Simulation summary

r2SCAN meta-GGA run on Sn₂CuDy in Cmcm finished: cell volume V (16 atoms) = 361.3 Å³
DFT (PBEsol) run on CaCu5-type Co₅La finished: cell volume V (6 atoms) = 83.41 Å³
PET-OMAD-S (machine-learned potential) run on Ti in P6/mmm finished: cell volume V = 49.36 Å³, number of atoms in the cell = 3
SevenNet-0 (machine-learned potential) run on La₂OSe₂ in Cmc2₁ finished: cell volume V (20 atoms) = 511.2 Å³
MACE-MPA-0 (machine-learned potential) run on BaMgAl2Ga in F222 finished: cell volume V = 499.9 Å³, number of atoms in the cell = 20
DFT (PBEsol) run on HfSe₂ in Pbca finished: cell volume V = 524.4 Å³, number of atoms in the cell = 24, volume per atom = 21.85 Å³
PET-OMAD-S (machine-learned potential) run on Ga₂InY₃N₆ in P3m1 finished: cell volume V (Z = 1) = 183.6 Å³
DFT (PBEsol) run on Al₄ScY₃ in P4/mmm finished: cell volume V (Z = 1) = 173.2 Å³
r2SCAN meta-GGA run on LiLaC₂N₄ in P2₁/m finished: cell volume V = 204.5 Å³, number of atoms in the cell = 16
r2SCAN+rVV10 run on LiCuNb2S4 in Pmma finished: cell volume V = 246.1 Å³, number of formula units Z = 2
r2SCAN meta-GGA run on Zn₂La₈Ge in C2/m finished: cell volume V = 680.0 Å³, number of formula units Z = 2, volume per atom = 30.91 Å³
r2SCAN meta-GGA run on Ta₂YLi₂O₇ in I4/mmm finished: cell volume V = 282.0 Å³, number of atoms in the cell = 24, volume per atom = 11.75 Å³
r2SCAN+rVV10 run on LaPbLiCl₆ in P3 finished: cell volume V (9 atoms) = 210.3 Å³
PET-OMat-S (machine-learned potential) run on Bi₂Te₃ in Fdd2 (remark: doubtful: it relaxed to a cell whose proportions differ from the given one's by over 8%) finished: cell volume V (40 atoms) = 1565 Å³
MACE-MPA-0 (machine-learned potential) run on ZrGeN₂ in R3̄m finished: cell volume V (hexagonal axes, 12 atoms) = 163.6 Å³
r2SCAN meta-GGA run on AgTl₅O₂Te in P4/mmm finished: cell volume V (Z = 1) = 265.6 Å³
rev-vdW-DF2 run on GeSn₁₀C₃ in R3m finished: cell volume V (hexagonal axes) = 984.1 Å³, number of formula units Z = 3, volume per atom = 23.43 Å³
vdW-DF-C09 run on IrLa₂Ca₂ in P4/mmm finished: cell volume V (Z = 1) = 175.9 Å³
r2SCAN meta-GGA run on Co₃La₄GeC₃ in Pm3̄n finished: cell volume V = 422.2 Å³, number of atoms in the cell = 22
r2SCAN meta-GGA run on Al₃GaAu₄ in P4/mmm finished: cell volume V = 131.8 Å³, number of formula units Z = 1
PET-OMat-S (machine-learned potential) run on Zr2WSiO8 in R3m finished: cell volume V (hexagonal axes) = 968.4 Å³, number of formula units Z = 3
DFT (PBEsol) run on Ru₃SmSi₂ in P6/mmm finished: cell volume V = 96.00 Å³, number of atoms in the cell = 6
r2SCAN meta-GGA run on Ti3In3Al2 in P-62m finished: cell volume V = 148.5 Å³, number of atoms in the cell = 8
r2SCAN meta-GGA run on ZnRh₆Ni₅ in Immm finished: cell volume V (Z = 2) = 303.4 Å³